Computed values

With DFT-r2SCAN, we obtain for monoclinic Ti2TaMo3 (P2/m) a conventional cell volume of 96.85 Å³ and a number of atoms in the cell of 6. Calculations on trigonal HfSeS (P3m1) with DFT-PBE yield a conventional cell volume (Z = 1) of 83.40 Å³. With rVV10, we obtain for tetragonal Ta3Si4 (I4/mmm) a conventional cell volume (14 atoms) of 219.0 Å³ and a volume per atom of 15.64 Å³. Calculations on Ni2RhPt (P4/mmm) with DFT-r2SCAN yield a conventional cell volume of 51.20 Å³ and a number of formula units Z of 1.